First-principles data

1. rhombohedral Eu4NiRe2O12 in R3m: r2SCAN+U net magnetization 1.58 μB per atom